Calculated properties

Within LDA, Rb2TeF4Br2 (I4/mmm) is found to have a unit-cell volume (18 atoms) of 460.8 Å³.
Within r2SCAN50, ZnGa2Se4 (P-42m) is found to have a unit-cell volume (Z = 1) of 164.4 Å³.
Within TPSS, MgSn2Te3 (P-3m1) is found to have a unit-cell volume of 184.1 Å³ and a number of atoms in the cell of 6.
Within PBE, YCCl (C2/m) is found to have a unit-cell volume (Z = 4) of 264.7 Å³.